r²SCAN+SOC predicts that Ga2Al2PSb3 (R3m) has a unit cell volume (hexagonal axes) of 647.3 Å³ and a number of formula units Z of 3.

GGA-PBE predicts that Ba2MgSb2 (Ibam) has a volume of the unit cell of 765.0 Å³ and a number of formula units Z of 4.

HSE predicts that copper iron disulfide (I-42d) has a cell volume (16 atoms) of 298.4 Å³.

PET-OMat-S (machine-learned potential) gives ZrTiSi2 (Pmmm) a conventional cell volume (4 atoms) of 65.93 Å³.

r²SCAN predicts that Ag2HgGeTe2Se2 (C2) has a volume of the unit cell (Z = 2) of 470.9 Å³ and a volume per atom of 29.43 Å³.

SevenNet-0 (machine-learned potential) predicts that Sn4Se3S (Pm-3m) has a unit-cell volume (8 atoms) of 216.9 Å³.

r²SCAN gives HfMnB4 (Pbam) a cell volume (24 atoms) of 210.2 Å³.

GGA-PBEsol gives rocksalt neptunium monoarsenide a conventional cell volume of 187.0 Å³, a number of atoms in the cell of 8 and a volume per atom of 23.38 Å³.